Na₄PuSb₃Te₈ (#166) by r2SCAN+rVV10 -> formation energy from the elements -0.73 eV/atom
CaRu₂Sb₂ (#139) by r2SCAN -> formation energy from the elements -0.45 eV/atom
IrRhAl₂ (#225) by HSE06 -> formation energy from the elements -1.26 eV/atom
KI2 (C2/m) by r2SCAN+rVV10 -> formation energy from the elements -1.11 eV/atom
AgTaS3 (Cmcm) by r2SCAN -> formation energy from the elements -0.80 eV/atom
Hg₂GeF₆ (#160) by r2SCAN+rVV10 -> formation energy from the elements -2.04 eV/atom
CuSeO₃ (#14) by r2SCAN+rVV10 -> formation energy from the elements -0.81 eV/atom [experimental value: CuSeO3 (phase not stated): formation enthalpy = -386.9 kJ/mol (single crystal, 298.15 K, solution calorimetry)]
Si2Te3S (C2) by PET-MAD-S 1.6 (machine-learned potential) -> formation energy from the elements -0.25 eV/atom